formula; functional; cell volume V (24 atoms) [Å³]; volume per atom [Å³]
crocoite (lead(II) chromate); PET-MAD-S 1.6 (machine-learned potential); 351.4; 14.64